First-principles data

Q: What does r²SCAN give for Ca2Pt3Ga4Sn (#115)?
A: The Vzz at the Ca nucleus is 1.80 ×10²¹ V/m², the EFG asymmetry parameter η at the Ca site is 0.15, the magnitude of e²qQ/h at the Ca site is 1.78 MHz, the maximum calcium nuclear quadrupole resonance (NQR) frequency is 0.380 MHz, the Vzz at the Sn nucleus is -10.9 ×10²¹ V/m² and the EFG asymmetry parameter η at the Sn site is 0.00.

Task: estimate the r²SCAN result for La3Ga2Si4 (#12).
Answer: Vzz at the Ga nucleus -2.84 ×10²¹ V/m², EFG asymmetry parameter η at the Ga site 0.03, magnitude of e²qQ/h at the Ga site 11.8 MHz and maximum gallium nuclear quadrupole resonance (NQR) frequency 5.88 MHz

Q: What does r2SCAN+U give for NiPO4 (#62)?
A: The Vzz at the Ni nucleus is 1.76 ×10²¹ V/m², the EFG asymmetry parameter η at the Ni site is 0.47, the magnitude of e²qQ/h at the Ni site is 6.89 MHz, the maximum nickel nuclear quadrupole resonance (NQR) frequency is 3.57 MHz, the Vzz at the P nucleus is 1.75 ×10²¹ V/m² and the EFG asymmetry parameter η at the P site is 0.54.

Q: What does r²SCAN give for YTiO3F (#12)?
A: The Vzz at the F nucleus is -2.22 ×10²¹ V/m² and the EFG asymmetry parameter η at the F site is 0.17.

Task: estimate the r2SCAN+rVV10 result for RbLuPo2 (#166).
Answer: Vzz at the Rb nucleus -3.31 ×10²¹ V/m², EFG asymmetry parameter η at the Rb site 0.00, magnitude of e²qQ/h at the Rb site 10.7 MHz, maximum rubidium nuclear quadrupole resonance (NQR) frequency 5.34 MHz, Vzz at the Lu nucleus -0.31 ×10²¹ V/m² and EFG asymmetry parameter η at the Lu site 0.00

Task: estimate the r2SCAN+rVV10 result for LiTl2AcCl6 (#14).
Answer: Vzz at the Li nucleus -0.015 ×10²¹ V/m², EFG asymmetry parameter η at the Li site 0.68, magnitude of e²qQ/h at the Li site 0.015 MHz, maximum lithium nuclear quadrupole resonance (NQR) frequency 0.008 MHz, Vzz at the Tl nucleus -3.94 ×10²¹ V/m² and EFG asymmetry parameter η at the Tl site 0.23

Task: estimate the r²SCAN result for Zr3NiRu2Ga3 (#189).
Answer: Vzz at the Zr nucleus 4.78 ×10²¹ V/m², EFG asymmetry parameter η at the Zr site 0.40, magnitude of e²qQ/h at the Zr site 20.3 MHz, maximum zirconium nuclear quadrupole resonance (NQR) frequency 5.92 MHz, Vzz at the Ni nucleus 3.95 ×10²¹ V/m² and EFG asymmetry parameter η at the Ni site 0.00

Task: estimate the r2SCAN+rVV10 result for CaLa2P2 (P4/mbm).
Answer: Vzz at the Ca nucleus -0.40 ×10²¹ V/m², EFG asymmetry parameter η at the Ca site 0.00, magnitude of e²qQ/h at the Ca site 0.397 MHz, maximum calcium nuclear quadrupole resonance (NQR) frequency 0.085 MHz, Vzz at the La nucleus -12.6 ×10²¹ V/m² and EFG asymmetry parameter η at the La site 0.12

Q: What does r2SCAN+U give for Cs2KNpCl6 (#166)?
A: The Vzz at the Cs nucleus is -0.38 ×10²¹ V/m², the EFG asymmetry parameter η at the Cs site is 0.00, the magnitude of e²qQ/h at the Cs site is 0.031 MHz, the maximum cesium nuclear quadrupole resonance (NQR) frequency is 0.007 MHz, the Vzz at the K nucleus is 0.25 ×10²¹ V/m² and the EFG asymmetry parameter η at the K site is 0.00.

Task: estimate the r²SCAN result for Mn2Fe (#15).
Answer: Vzz at the Mn nucleus -1.74 ×10²¹ V/m², EFG asymmetry parameter η at the Mn site 0.26, magnitude of e²qQ/h at the Mn site 13.9 MHz, maximum manganese nuclear quadrupole resonance (NQR) frequency 4.10 MHz, Vzz at the Fe nucleus 1.81 ×10²¹ V/m² and EFG asymmetry parameter η at the Fe site 0.04

Task: estimate the r²SCAN result for LaSiO3F (#190).
Answer: Vzz at the La nucleus 18.8 ×10²¹ V/m², EFG asymmetry parameter η at the La site 0.26, magnitude of e²qQ/h at the La site 93.8 MHz, maximum lanthanum nuclear quadrupole resonance (NQR) frequency 20.0 MHz, Vzz at the Si nucleus -4.80 ×10²¹ V/m² and EFG asymmetry parameter η at the Si site 0.77

Task: estimate the r²SCAN result for BaCuZn (P63/mmc).
Answer: Vzz at the Ba nucleus -6.68 ×10²¹ V/m², EFG asymmetry parameter η at the Ba site 0.00, magnitude of e²qQ/h at the Ba site 38.1 MHz, maximum barium nuclear quadrupole resonance (NQR) frequency 19.1 MHz, Vzz at the Cu nucleus 4.15 ×10²¹ V/m² and EFG asymmetry parameter η at the Cu site 0.00

Q: What does r2SCAN+rVV10 give for KAgYCl5 (#15)?
A: The Vzz at the K nucleus is -2.00 ×10²¹ V/m², the EFG asymmetry parameter η at the K site is 0.46, the magnitude of e²qQ/h at the K site is 2.91 MHz, the maximum potassium nuclear quadrupole resonance (NQR) frequency is 1.51 MHz, the Vzz at the Ag nucleus is 4.41 ×10²¹ V/m² and the EFG asymmetry parameter η at the Ag site is 0.78.

Q: What does r²SCAN give for Hf2CrB2 (#127)?
A: The Vzz at the Hf nucleus is -12.3 ×10²¹ V/m², the EFG asymmetry parameter η at the Hf site is 0.94, the magnitude of e²qQ/h at the Hf site is 1005 MHz, the maximum hafnium nuclear quadrupole resonance (NQR) frequency is 195 MHz, the Vzz at the Cr nucleus is 4.69 ×10²¹ V/m² and the EFG asymmetry parameter η at the Cr site is 0.00.

Q: What does r2SCAN+rVV10 give for C12H10BrCuN6 (P-1)?
A: The Vzz at the Cu nucleus is 5.75 ×10²¹ V/m², the EFG asymmetry parameter η at the Cu site is 0.21, the magnitude of e²qQ/h at the Cu site is 30.6 MHz, the maximum copper nuclear quadrupole resonance (NQR) frequency is 15.4 MHz, the Vzz at the Br nucleus is 10.5 ×10²¹ V/m² and the EFG asymmetry parameter η at the Br site is 0.81.

Q: What does r²SCAN give for CaY4S6 (#63)?
A: The Vzz at the Ca nucleus is 3.21 ×10²¹ V/m², the EFG asymmetry parameter η at the Ca site is 0.43, the magnitude of e²qQ/h at the Ca site is 3.17 MHz and the maximum calcium nuclear quadrupole resonance (NQR) frequency is 0.666 MHz.

Q: What does r²SCAN give for HfZrBiP (#187)?
A: The Vzz at the Hf nucleus is -3.63 ×10²¹ V/m², the EFG asymmetry parameter η at the Hf site is 0.00, the magnitude of e²qQ/h at the Hf site is 296 MHz, the maximum hafnium nuclear quadrupole resonance (NQR) frequency is 63.5 MHz, the Vzz at the Zr nucleus is -1.44 ×10²¹ V/m² and the EFG asymmetry parameter η at the Zr site is 0.00.

Task: estimate the r²SCAN result for LaY2Cu (#123).
Answer: Vzz at the Cu nucleus 0.56 ×10²¹ V/m², EFG asymmetry parameter η at the Cu site 0.00, magnitude of e²qQ/h at the Cu site 2.98 MHz and maximum copper nuclear quadrupole resonance (NQR) frequency 1.49 MHz

Q: What does r²SCAN give for Hf2FeAg (#123)?
A: The Vzz at the Hf nucleus is 3.15 ×10²¹ V/m², the EFG asymmetry parameter η at the Hf site is 0.00, the magnitude of e²qQ/h at the Hf site is 256 MHz, the maximum hafnium nuclear quadrupole resonance (NQR) frequency is 55.0 MHz, the Vzz at the Fe nucleus is 1.28 ×10²¹ V/m² and the EFG asymmetry parameter η at the Fe site is 0.00.

Task: estimate the r²SCAN result for double perovskite Sr2DyNbO6.
Answer: Vzz at the Sr nucleus -4.68 ×10²¹ V/m², EFG asymmetry parameter η at the Sr site 0.25, magnitude of e²qQ/h at the Sr site 34.6 MHz, maximum strontium nuclear quadrupole resonance (NQR) frequency 5.73 MHz, Vzz at the Nb nucleus 1.37 ×10²¹ V/m² and EFG asymmetry parameter η at the Nb site 0.73

Task: estimate the r2SCAN+U result for Ce2O2IBr (#99).
Answer: Vzz at the O nucleus -0.68 ×10²¹ V/m², EFG asymmetry parameter η at the O site 0.04, magnitude of e²qQ/h at the O site 0.423 MHz, maximum oxygen nuclear quadrupole resonance (NQR) frequency 0.127 MHz, Vzz at the I nucleus 1.58 ×10²¹ V/m² and EFG asymmetry parameter η at the I site 0.52

Task: estimate the r²SCAN result for EuOsIrSi2 (#119).
Answer: Vzz at the Eu nucleus -15.4 ×10²¹ V/m², EFG asymmetry parameter η at the Eu site 0.00, magnitude of e²qQ/h at the Eu site 336 MHz, maximum europium nuclear quadrupole resonance (NQR) frequency 101 MHz, Vzz at the Si nucleus 2.17 ×10²¹ V/m² and EFG asymmetry parameter η at the Si site 0.80

Task: estimate the r²SCAN result for AgAu3Al (#14).
Answer: Vzz at the Ag nucleus -2.60 ×10²¹ V/m², Vzz at the Al nucleus 1.73 ×10²¹ V/m², EFG asymmetry parameter η at the Al site 0.93, magnitude of e²qQ/h at the Al site 6.12 MHz and maximum aluminum nuclear quadrupole resonance (NQR) frequency 1.64 MHz

Q: What does r²SCAN give for Ag6InGa5 (#12)?
A: The Vzz at the In nucleus is -9.37 ×10²¹ V/m², the EFG asymmetry parameter η at the In site is 0.40, the magnitude of e²qQ/h at the In site is 175 MHz and the maximum indium nuclear quadrupole resonance (NQR) frequency is 28.8 MHz.